With SG4, we obtain for Sr2Zr2N5 (space group P4/mmm, tetragonal) a single-crystal elastic constant C33 of 150.7 GPa, a single-crystal elastic constant C44 of 49.11 GPa, a Poisson's ratio ν_H in the Hill approximation of 0.349, a longitudinal acoustic velocity (polycrystalline average) of 5.846 km s⁻¹, a transverse wave speed c_T in a polycrystalline solid of 2.812 km s⁻¹ and a θ_D from elastic constants of 373.4 K.
With DFT-r2SCAN, we obtain for Rh3PdB2 (space group Pm, monoclinic) an elastic constant C11 of 260 GPa, an elastic constant C12 of 223 GPa, an elastic constant C13 of 210 GPa, an elastic constant C22 of 271 GPa, an elastic constant C23 of 187 GPa and an elastic constant C33 of 335 GPa.
Calculations on AgAlTeSe (space group I212121, orthorhombic) with r2SCAN+rVV10 yield a bulk modulus K of 53 GPa.
With DFT-HSE06, we obtain for Cl on C's site in 4H-SiC (space group P63mc) (site 2b at 1/3 2/3 0.44) a triple donor level (3+/2+) above E_v of 1.80 eV, a triple donor level (3+/2+) below E_c of 1.34 eV, an acceptor level (0/-) above E_v of 2.80 eV and an acceptor level (0/-) below E_c of 0.34 eV.
Calculations on Mg2PdAgGeSb (space group P21/m, monoclinic) with r2SCAN+rVV10 yield a magnetic moment per atom of 0.00 μB per atom.
With DFT-r2SCAN, we obtain for La3Si5 (space group P-62c) (remark: metallic, and in good metals electrons carry most of the heat) a B/G ratio of 1.40, a compressional wave velocity of 5.53 km s⁻¹, a shear wave velocity of 3.34 km s⁻¹, a Debye-averaged speed of sound of 3.70 km s⁻¹, a Debye temperature of 384 K and a minimum phonon thermal conductivity of 0.83 W/m·K.
Calculations on NaCl-type thorium monoarsenide(111) surface (terminated by a half-occupied layer of As over Th) with r2SCAN+rVV10 yield a Δz of surface As (positive away from the slab center) of -0.17 Å.
Calculations on Mo3Al8 (space group C2/m, monoclinic) with DFT-r2SCAN yield a bulk modulus K of 154 GPa.
With r2SCAN shifted to the HSE06 gap, we obtain for DyBi2O4Cl (space group P4/mmm, tetragonal) (remark: 4f levels left out) a computed absorption threshold measured from the band-gap energy of 0.51 eV, an absorption threshold for vertical transitions at α = 10 μm⁻¹ of 4.63 eV, a direct contribution to the absorption coefficient at 589 nm of 0.00 per μm and a η_max of an ideal 0.5 μm thick solar cell (direct transitions only) of 4.5 %.
Calculations on Sb on Sn's site in Sr2SnS4 (space group Ama2) with r2SCAN+rVV10 with HSE06 band edges (remark: further charges may be stable) yield a transition level (+/-) above E_v of 2.15 eV and a transition level (+/-) below E_c of 1.45 eV.
Calculations on Ca3BiP (space group Pnma, orthorhombic) with r2SCAN+rVV10 yield a percent change in lattice parameter a per 1% change in volume of 0.30, a per cent change in b-axis length for a unit-cell volume change of 1 per cent of 0.32 and a percent c-axis strain at 1% volumetric strain of 0.38.
Calculations on Li3Pb2Cl7 (space group Cmc21, orthorhombic) with r2SCAN+rVV10 yield a closest Li–Cl contact distance of 2.31 Å and a closest Pb–Cl contact distance of 2.79 Å.
Calculations on V4Cr3Ga (space group P4/mmm, tetragonal) with DFT-r2SCAN yield an average spin moment per V atom including induced moments of 1.02 μB.
Calculations on 3R-copper aluminum oxide (ε_[1-100] = +3%, uniaxial) with DD-PBE0 (remark: doubtful: the result may owe much to the strain of another method's geometry) yield a computed E_g of 3.51 eV.
Calculations on Ge on Al's site next to Mg on Al's site in wurtzite AlN (space group P63mc) with DFT-HSE06 (remark: shallow levels aren't counted) yield an upper limit of the stable charge-state range of 1 e and a lowest charge at which the defect is stable of -2 e.
With r2SCAN+U, we obtain for CoSn2O5 (space group Cmcm, orthorhombic) a maximum integrated spin magnetization within an atomic sphere of 2.56 μB.
With r2SCAN+U, we obtain for alluaudite Na2MnFe2(PO4)3 a ΔE_hull of 0.0 meV/atom and a theoretical density of 3.72 g/cm3.
With r2SCAN+U, we obtain for SrBi3Fe3TiO12 (space group R3, rhombohedral) a 3d orbital population per Ti atom (occupied states) of 1.9, a titanium 3d band centre (filled states only, valence band top at zero) of -3.09 eV, a 2p orbital population per O atom (occupied states) of 5.1 and an oxygen 2p band centre (filled states only, valence band top at zero) of -2.46 eV.
Calculations on the H interstitial in AgCuZnSnTe4 (space group I-4, tetragonal) with DFT-HSE06 yield a donor level (+/0) above E_v of 0.44 eV and a donor level (+/0) below E_c of 0.00 eV.
Calculations on a S dopant on an O site paired with a Zn dopant on a Ga site in monoclinic gallium oxide with DFT-HSE06 (remark: S_O–Zn_Ga(+5) can rearrange into a lower defect; S_O–Zn_Ga(+5) has rearranged away from the named sites; S_O–Zn_Ga(+5) may not be converged; the host may rearrange around S_O–Zn_Ga(+5); S_O(+4) may not be converged; the host may rearrange around S_O(+4)) yield a binding energy of the complex (> 0 is attractive) for S_O^{4+} + Zn_Ga^{+} → (S_O–Zn_Ga)^{5+} of 3.42 eV.
With DFT-HSE06, we obtain for C on O's site in AlGeO3 (space group P-31m) an acceptor level (0/-) above E_v of 3.15 eV, an acceptor level (0/-) below E_c of 1.89 eV, a double acceptor level (-/2-) above E_v of 4.07 eV and a double acceptor level (-/2-) below E_c of 0.97 eV.
With r2SCAN with HSE06 band edges, we obtain for Dy on Ge's site in Dy3AgGeS7 (space group P63) (in the growth that favours it most) (remark: further charges may be stable) a defect formation energy of the +3 charge state for E_F at the valence band edge of 3.36 eV, a defect formation energy of the +2 charge state for E_F at the valence band edge of 3.00 eV, a defect formation energy of the +1 charge state for E_F at the valence band edge of 2.73 eV and a defect formation energy of the -1 charge state for E_F at the valence band edge of 3.46 eV.
With DFT-r2SCAN, we obtain for Zr4TiAlSi2N (space group C2/m, monoclinic) a ΔH_f of -1.06 eV atom⁻¹.
Calculations on I41/amd YSi2(001) on R3m BaTiO3(11-20) with r2SCAN+rVV10 (remark: this method failed a lab check: work of separation) yield a W_sep of 1.07 J m-2.
With DFT-r2SCAN, we obtain for Sc2Rh5GeSi2 (space group P4/mbm) a σ_abs/V for a small spherical nanoparticle in water at λ = 400–700 nm of 14 μm²/μm³ and a σ_abs/V for a small spherical nanoparticle in water at λ = 700–1350 nm of 4.8 μm²/μm³.
Calculations on In6Si5 (space group R-3c, rhombohedral) with r2SCAN+D3(BJ)-ATM yield a ΔH_f of 0.23 eV atom⁻¹.
Calculations on Ti3P (space group Pnma) with DFT-PBEsol yield a magnetic moment per atom of 0.00 μB per atom.
Calculations on Y2TeSeS (space group C2/m, monoclinic) with r2SCAN+rVV10 shifted to the HSE06 gap yield a static index of refraction (electronic only) of 2.65, an optical permittivity ε_opt of 7.03, a refractive index at a wavelength of 589 nm of 2.92, a birefringence Δn at long wavelengths of 0.139, a birefringence Δn at 589 nm of 0.208 and an absorption threshold for vertical transitions at α = 1 μm⁻¹ of 2.77 eV.
With DFT-r2SCAN, we obtain for Sc4MgNi (space group F-43m) a V_zz(Mg) of -0.25 ×10²¹ V/m², an electric field gradient asymmetry η at the magnesium nucleus of 0.00, a Mg quadrupolar coupling magnitude of 1.20 MHz, a highest Mg NQR frequency of 0.360 MHz, a V_zz(Ni) of 8.07 ×10²¹ V/m² and an electric field gradient asymmetry η at the nickel nucleus of 0.00.
Calculations on Sc2ZrAl6 (space group P6/mmm, hexagonal) with DFT-HSE06 yield a computed E_g of 0.00 eV.
With DFT-r2SCAN, we obtain for Ca2Pd2Ge (space group Fdd2, orthorhombic) an atomic volume of 21.4 A^3/atom.
With DFT-r2SCAN, we obtain for 119Sn Mössbauer spectroscopy of IrGa2Sn (space group Cmcm, orthorhombic) an isomeric shift of Sn referred to CaSnO3 or SnO2 of 2.13 mm/s, a tin quadrupole splitting Δ of -2.64 mm/s, a V_zz(Sn) of 29.8 ×10²¹ V/m² and an electric field gradient asymmetry η at the tin nucleus of 0.66.